According to r2SCAN, GdO19Ta7 (space group P-6c2, hexagonal) has a vibrational entropy S_vib at T = 50 K of 43 J/(mol K), a vibrational entropy S_vib at T = 100 K of 140 J/(mol K), a vibrational entropy S_vib at T = 200 K of 354 J/(mol K), a vibrational entropy S_vib at T = 298 K of 535 J/(mol K), a vibrational entropy S_vib at T = 600 K of 932 J/(mol K) and a vibrational entropy S_vib at T = 1000 K of 1256 J/(mol K).
At the r2SCAN level, Mn3Pd12Te (space group P4/mmm, tetragonal) shows an E above hull of 30 meV atom⁻¹, a cohesive energy of the solid of 4.14 eV atom⁻¹, an electronic DOS g(EF) of 0.69 per eV per atom, an unenhanced Sommerfeld coefficient γ of 25.9 mJ/(mol K²), a density of 10.65 g/cc and a DFT+SOC formation energy of -0.316 eV atom⁻¹.
At the r2SCAN level, BaCu4P2Sb (space group P4/mmm, tetragonal) shows an E above hull of 54 meV atom⁻¹, a cohesive energy of the solid of 3.77 eV atom⁻¹, an electronic DOS g(EF) of 0.36 per eV per atom, an unenhanced Sommerfeld coefficient γ of 6.72 mJ/(mol K²), a density of 6.30 g/cc and a DFT+SOC formation energy of -0.402 eV atom⁻¹.
According to PBEsol+DMFT, Ti2FeRh (space group Fm-3m) has a Sommerfeld coefficient γ of 13.532 mJ/(mol K²).
At the r2SCAN+rVV10, harmonic, at constant volume level, indium(I) tetrafluoroborate (InBF4) (space group Pnma, orthorhombic) shows a harmonic phonon specific heat Cph at 298 K using the r2SCAN functional of 109.8 J/(mol K).
At the r2SCAN level, Au8Ba3Zn3 (space group C2/m, monoclinic) shows an E above hull of 65 meV atom⁻¹, a cohesive energy of the solid of 3.28 eV atom⁻¹, an electronic DOS g(EF) of 0.33 per eV per atom, an unenhanced Sommerfeld coefficient γ of 10.8 mJ/(mol K²), a density of 11.12 g/cc and a DFT+SOC formation energy of -0.567 eV atom⁻¹.
According to r2SCAN, Ca2ScPt3Ge4 (space group P-4m2) has an E above hull of 105 meV atom⁻¹, a cohesive energy of the solid of 4.92 eV atom⁻¹, an electronic DOS g(EF) of 0.47 per eV per atom, an unenhanced Sommerfeld coefficient γ of 11.2 mJ/(mol K²), a density of 8.50 g/cc and a DFT+SOC formation energy of -0.838 eV atom⁻¹.
At the PBEsol+DMFT level, the (0001) surface of Co9Nb2Ta (space group R-3m, rhombohedral) (6.2 Å film) shows a Sommerfeld coefficient γ of 90.72 mJ/(mol K²).
At the r2SCAN, quasi-harmonic to first order, at constant pressure, with the electrons' part, if any level, Ga2SiO5 (space group Pnnm) shows a Cp(300 K) from r2SCAN of 136.8 J/(mol K).
According to r2SCAN+U+rVV10, cesium chromium trichloride (CsCrCl3) (space group C2/c, monoclinic) has an isochoric heat capacity CV at T = 50 K of 51.0 J/(mol K), an isochoric heat capacity CV at T = 100 K of 87.5 J/(mol K), an isochoric heat capacity CV at T = 200 K of 112.0 J/(mol K), an isochoric heat capacity CV at T = 298 K of 118.5 J/(mol K), an isochoric heat capacity CV at T = 600 K of 123.0 J/(mol K) and an isochoric heat capacity CV at T = 1000 K of 124.0 J/(mol K). Experiment gives CsCrCl3 (phase not stated) a heat capacity of 127.9 J/(mol K) (298 K, adiabatic calorimetry).
At the PBEsol+DMFT level, the (110) surface of Hf4N4V (space group I4/m, tetragonal) (14.6 Å film) shows a Sommerfeld coefficient γ of 18.171 mJ/(mol K²).
According to PBEsol+DMFT, S3Se2TeTi3 (space group P3m1, trigonal) has a Sommerfeld coefficient γ of 10.584 mJ/(mol K²).
At the r2SCAN+DMFT at 600 K with a fixed double counting level, CoNiS4 (space group P21/c, monoclinic) (double counting: fixed, bands: r2scan, kelvin: 600) shows a magnetic-ion contribution to the states at the poorer edge of the DMFT gap (0 if there is no gap or a wide band sets it) of 0.00 % and an electronic heat capacity coefficient by DMFT of 26.4 mJ/(mol K²).
According to PBEsol+DMFT, Co4Hf5Mo (space group P4/mmm, tetragonal) has a Sommerfeld coefficient γ of 42.93 mJ/(mol K²).
According to r2SCAN, PuNi3-type Fe3Th (space group R-3m, rhombohedral) has an E above hull of 54 meV atom⁻¹, a cohesive energy of the solid of 4.93 eV atom⁻¹, an electronic DOS g(EF) of 0.91 per eV per atom, an unenhanced Sommerfeld coefficient γ of 8.56 mJ/(mol K²), a density of 10.13 g/cc and a DFT+SOC formation energy of 0.036 eV atom⁻¹.
At the r2SCAN level, FeNi9Zn2 (space group P4/mmm, tetragonal) shows an E above hull of 11 meV atom⁻¹, a cohesive energy of the solid of 4.24 eV atom⁻¹, an electronic DOS g(EF) of 0.61 per eV per atom, an unenhanced Sommerfeld coefficient γ of 17.3 mJ/(mol K²) and a density of 9.03 g/cc.